Simulation summary

Compound	Symmetry	Method	Result
PNH2I4	#1	optB86b-vdW	unit cell volume (8 atoms) 215.6 Å³
Co2PtNi4	#12	DFT-PBE	unit cell volume (Z = 2) 165.7 Å³